r2SCAN run on Ta2NiPt (P4mm) finished: real part of the dielectric constant at a wavelength of 633 nm = 6.5, ε2 at 633 nm = 28
r2SCAN run on AgCrF₇ (Pnma) finished: largest on-site spin moment (sphere-integrated) = 0.80 Bohr magnetons, energy of the lowest competing magnetic order relative to the lowest altermagnetic order = -5.0 meV per magnetic atom
r2SCAN run on K2Mg2TeO6 (C2/m) finished: density of states effective mass for electrons = 0.52 m₀, CB effective density of states at 300 K = 9.4e+18 cm^-3, energy separation to the next conduction band = 2.66 eV, hole eff. mass = 5.0 m₀, density-of-states mass md* for holes = 4.7 m₀, hole effective density of states (Nv) at 300 K = 2.6e+20 cm^-3
r2SCAN run on As₃La₂NiPd₄ (P-4m2) finished: number of 5d electrons per lanthanum atom in filled states = 2.1, barycentre of the filled part of the La 5d band referenced to the Fermi energy = -2.64 eV, number of 4f electrons per lanthanum atom in filled states = 0.2, barycentre of the filled part of the La 4f band referenced to the Fermi energy = -1.97 eV, number of 3d electrons per nickel atom in filled states = 8.8, barycentre of the filled part of the Ni 3d band referenced to the Fermi energy = -1.46 eV